First-principles data

[r²SCAN] RaBr4 (P-1): unit cell volume = 359.5 Å³, number of atoms in the cell = 10
[GGA-PBEsol] Ta2W2CN3 (Cm): unit cell volume = 198.2 Å³, number of formula units Z = 2